Simulation summary

CdCeCu2 (P63/mmc) was studied in DFT (PBEsol) (remark: doubtful: the average over energy may be far from the value at the Fermi level itself, and can even change the other way), where its density of states within about 0.2 eV of the Fermi level equals 1.872 states/eV per atom.

Within LDA+SOC, cubic SrLaCdIn (No. 216) is found to have a density of states within about 0.2 eV of the Fermi level of 0.650 states/eV per atom and a mean Fermi velocity of 3.372 10⁵ m/s.

Y3Cu3SiGe2 (P-62m) was studied in r2SCAN+D3(BJ), where its density of states within about 0.2 eV of the Fermi level equals 0.117 states/eV per atom.

cubic NiRu (No. 221) (same cell size and shape as NiFe) was studied in WC, where its density of states within about 0.2 eV of the Fermi level equals 1.011 states/eV per atom, its mean Fermi velocity equals 4.656 10⁵ m/s and its largest spin moment on one atom equals 0.000 μB.

Rh2ZnMg (P4/mmm) was studied in DFT-LDA, where its density of states within about 0.2 eV of the Fermi level equals 0.743 states/eV per atom and its mean Fermi velocity equals 4.493 10⁵ m/s.

Within MS0, the orthorhombic NbRhNi(100) surface (No. 38) (thickness t = 17.3 Å) is found to have a density of states within about 0.2 eV of the Fermi level of 0.630 states/eV per atom.

TiCuZnIn (F-43m) was studied in BEEF-vdW (remark: doubtful: the average over energy may be far from the value at the Fermi level itself, and can even change the other way), where its density of states within about 0.2 eV of the Fermi level equals 0.687 states/eV per atom.

cubic ZnIr2Ge (No. 225) was studied in HSE12s, where its density of states within about 0.2 eV of the Fermi level equals 0.184 states/eV per atom and its mean Fermi velocity equals 4.633 10⁵ m/s.

Within DFT (PBEsol), rhombohedral Sn2Zn3Se3Te2 (No. 166) is found to have a density of states within about 0.2 eV of the Fermi level of 0.203 states/eV per atom.

Within DFT-LDA, AuNi4In (P-6m2) is found to have a density of states within about 0.2 eV of the Fermi level of 1.016 states/eV per atom.

Within DFT (PBEsol), the hexagonal La3IrNi2Zn3(10-10) surface (No. 189) (thickness t = 12.3 Å) is found to have a density of states within about 0.2 eV of the Fermi level of 0.726 states/eV per atom.

tetragonal FePt4Ni3 (No. 139) was studied in DFT (PBEsol), where its density of states within about 0.2 eV of the Fermi level equals 1.049 states/eV per atom, its spin polarisation near the Fermi level equals -40.39 %, its shear modulus (Hill average) equals 109.1 GPa, its Young's modulus (Hill average) equals 285.6 GPa, its elastic constant C11 equals 365.4 GPa and its elastic constant C12 equals 204.3 GPa.

trigonal LuSc2S3 (No. 164) was studied in DFT (r2SCAN), where its density of states within about 0.2 eV of the Fermi level equals 0.471 states/eV per atom, its Drude plasma energy (mean over directions) equals 6.372 eV, its Drude plasma energy (in the basal plane) equals 6.424 eV, its Drude plasma energy (along c) equals 6.268 eV, its resistivity times mean free path, ρλ (mean over directions) equals 9.701 10⁻¹⁶ Ω m² and its resistivity times mean free path, ρλ (in the basal plane) equals 9.392 10⁻¹⁶ Ω m².

Ta3Pd2 (I4/mmm) (-1.5% biaxial strain in the (100) plane) was studied in DFT (PBEsol), where its density of states within about 0.2 eV of the Fermi level equals 0.689 states/eV per atom, its energy relative to the unstrained cell equals 4.338 meV/atom and its mean in-plane stress, positive in tension equals -2.772 GPa.

tetragonal Co7Ir (No. 139) was studied in DFT (r2SCAN), where its density of states within about 0.2 eV of the Fermi level equals 0.918 states/eV per atom, its spin polarisation near the Fermi level equals -68.22 % and its largest spin moment on one atom equals 2.012 μB.

Within TASK, monoclinic Sc2Cu6Ge (No. 12) is found to have a density of states within about 0.2 eV of the Fermi level of 0.437 states/eV per atom.

Within DFT-LDA, Au2In (Fd-3m) is found to have a density of states within about 0.2 eV of the Fermi level of 0.427 states/eV per atom.

trigonal Ge3Si2C (No. 156) ((11-20) biaxial strain, ε_∥ = +2.4%, ε_⊥ = 0) was studied in r2SCAN+SOC, where its density of states within about 0.2 eV of the Fermi level equals 0.064 states/eV per atom, its energy relative to the unstrained cell equals 15.04 meV/atom and its mean in-plane stress, positive in tension equals 5.212 GPa.

Within rSCAN, Cu2GeS3 (Imm2) is found to have a density of states within about 0.2 eV of the Fermi level of 0.061 states/eV per atom.

Within HSE12, orthorhombic Pt2Pd2Hg (No. 71) is found to have a density of states within about 0.2 eV of the Fermi level of 0.457 states/eV per atom.

cubic CaYAuAg (No. 216) was studied in hybrid DFT (HSE06), where its density of states within about 0.2 eV of the Fermi level equals 0.663 states/eV per atom, its mean Fermi velocity equals 6.405 10⁵ m/s, its shear modulus (Hill average) equals 25.91 GPa, its Young's modulus (Hill average) equals 68.12 GPa, its elastic constant C11 equals 91.40 GPa and its elastic constant C12 equals 46.14 GPa.

Within PBEsol+SOC, Cu3Au-type Ni3In (+1.8% shear, axes [110] and [001]) is found to have a density of states within about 0.2 eV of the Fermi level of 1.048 states/eV per atom, a largest spin moment on one atom of 0.249 μB and a largest orbital moment on one atom, in size of 0.021 μB.

Within DFT (r2SCAN), tetragonal Ta2Co (No. 140) (-2% equibiaxial strain in (001)) is found to have a density of states within about 0.2 eV of the Fermi level of 0.821 states/eV per atom, an energy relative to the unstrained cell of 18.36 meV/atom and a mean in-plane stress, positive in tension of -9.745 GPa.

tetragonal AuZn2Al (No. 119) (same cell size and shape as CuZn2Al) was studied in TM, where its density of states within about 0.2 eV of the Fermi level equals 0.332 states/eV per atom and its mean Fermi velocity equals 8.884 10⁵ m/s.

Within LDA (VWN), Nb2CrRu (P4/mmm) is found to have a density of states within about 0.2 eV of the Fermi level of 0.483 states/eV per atom and a mean Fermi velocity of 3.596 10⁵ m/s.

orthorhombic Fe5Co2Ni (No. 35) (uniaxially strained by -1% along [100]) was studied in DFT (r2SCAN), where its density of states within about 0.2 eV of the Fermi level equals 0.673 states/eV per atom, its spin polarisation near the Fermi level equals -60.87 % and its largest spin moment on one atom equals 2.725 μB.

Within GW (G0W0@PBEsol), hcp Cu is found to have a density of states within about 0.2 eV of the Fermi level of 0.325 states/eV per atom and a mean Fermi velocity of 9.856 10⁵ m/s.

Au3Ag (I4/mmm) was studied in MS1, where its density of states within about 0.2 eV of the Fermi level equals 0.267 states/eV per atom and its mean Fermi velocity equals 12.34 10⁵ m/s.

monoclinic Sr2ZnGeN (No. 11) was studied in DFT (r2SCAN), where its density of states within about 0.2 eV of the Fermi level equals 0.521 states/eV per atom, its shear modulus (Hill average) equals 28.63 GPa, its Young's modulus (Hill average) equals 72.43 GPa, its Poisson's ratio (Hill average) equals 0.265, its longitudinal speed of sound in a polycrystal equals 4.377 km/s and its transverse speed of sound in a polycrystal equals 2.475 km/s.

monoclinic CuAl6 (No. 12) was studied in DFT-LDA, where its density of states within about 0.2 eV of the Fermi level equals 0.365 states/eV per atom.

Cu4N (Pm-3m) (on the lattice of Co4N) was studied in TM, where its density of states within about 0.2 eV of the Fermi level equals 0.296 states/eV per atom.

Within DFT (r2SCAN), tetragonal Ni2AuZn (No. 123) (pressurized to 7.5 GPa) is found to have a density of states within about 0.2 eV of the Fermi level of 0.734 states/eV per atom, a mean Fermi velocity of 3.220 10⁵ m/s, a spin polarisation near the Fermi level of -68.63 % and a largest spin moment on one atom of 0.369 μB.